Calculated properties

crystal  symmetry  method  result
Cr5S8Zn  I-4m2, No. 119  DFT-r2SCAN  zinc electric field gradient (V_zz) 1.75 ×10²¹ V/m²; EFG asymmetry parameter η at the Zn site 0.00; magnitude of e²qQ/h at the Zn site 5.16 MHz; Zn NQR frequency ν_NQR (highest line) 1.55 MHz
AlGe3Sm2  Pnma, No. 62  DFT-r2SCAN  aluminum electric field gradient (V_zz) 0.90 ×10²¹ V/m²; EFG asymmetry parameter η at the Al site 0.15; magnitude of e²qQ/h at the Al site 3.18 MHz; Al NQR frequency ν_NQR (highest line) 0.950 MHz
C3Nb4Sb3Zr2  C2/c, No. 15  DFT-r2SCAN  zirconium electric field gradient (V_zz) -0.78 ×10²¹ V/m²; EFG asymmetry parameter η at the Zr site 0.75; magnitude of e²qQ/h at the Zr site 3.33 MHz; Zr NQR frequency ν_NQR (highest line) 0.918 MHz
AuGeLa3  P-1, No. 2  DFT-r2SCAN  germanium electric field gradient (V_zz) 7.26 ×10²¹ V/m²; EFG asymmetry parameter η at the Ge site 0.34; magnitude of e²qQ/h at the Ge site 34.4 MHz; Ge NQR frequency ν_NQR (highest line) 5.68 MHz
Ag2Cl2HgSe  Cmc2_1, No. 36  r2SCAN+rVV10  silver electric field gradient (V_zz) 8.25 ×10²¹ V/m²; EFG asymmetry parameter η at the Ag site 0.30; selenium electric field gradient (V_zz) -23.6 ×10²¹ V/m²; EFG asymmetry parameter η at the Se site 0.26; chlorine electric field gradient (V_zz) 2.90 ×10²¹ V/m²; EFG asymmetry parameter η at the Cl site 0.72
chalcopyrite BCuS2  -  DFT-r2SCAN  copper electric field gradient (V_zz) 3.34 ×10²¹ V/m²; EFG asymmetry parameter η at the Cu site 0.00; magnitude of e²qQ/h at the Cu site 17.8 MHz; Cu NQR frequency ν_NQR (highest line) 8.88 MHz; boron electric field gradient (V_zz) 0.014 ×10²¹ V/m²; EFG asymmetry parameter η at the B site 0.00
Fe2Rh3Ir3  Pmmm  DFT-r2SCAN  iron electric field gradient (V_zz) 0.55 ×10²¹ V/m²
AgAu3Si  Amm2, No. 38  DFT-r2SCAN  silicon electric field gradient (V_zz) 2.45 ×10²¹ V/m²; EFG asymmetry parameter η at the Si site 0.83
BMg2O5V  Pbam, No. 55  r2SCAN+U  vanadium electric field gradient (V_zz) -6.39 ×10²¹ V/m²; EFG asymmetry parameter η at the V site 0.96; magnitude of e²qQ/h at the V site 8.03 MHz; V NQR frequency ν_NQR (highest line) 1.55 MHz; boron electric field gradient (V_zz) 2.73 ×10²¹ V/m²; EFG asymmetry parameter η at the B site 0.07
AlCr3Mg2S8  R-3m, No. 166  DFT-r2SCAN  magnesium electric field gradient (V_zz) 0.126 ×10²¹ V/m²; EFG asymmetry parameter η at the Mg site 0.00; magnitude of e²qQ/h at the Mg site 0.604 MHz; Mg NQR frequency ν_NQR (highest line) 0.181 MHz; aluminum electric field gradient (V_zz) -0.31 ×10²¹ V/m²; EFG asymmetry parameter η at the Al site 0.00
AgAuO2  Pmna  DFT-r2SCAN  silver electric field gradient (V_zz) 18.8 ×10²¹ V/m²; EFG asymmetry parameter η at the Ag site 0.46; oxygen electric field gradient (V_zz) -13.5 ×10²¹ V/m²; EFG asymmetry parameter η at the O site 0.43; magnitude of e²qQ/h at the O site 8.38 MHz; O NQR frequency ν_NQR (highest line) 2.43 MHz
LaNi3ZnAl  P2/m  DFT-r2SCAN  lanthanum electric field gradient (V_zz) 13.8 ×10²¹ V/m²; EFG asymmetry parameter η at the La site 0.46; magnitude of e²qQ/h at the La site 68.8 MHz; La NQR frequency ν_NQR (highest line) 14.4 MHz; zinc electric field gradient (V_zz) 5.96 ×10²¹ V/m²; EFG asymmetry parameter η at the Zn site 0.08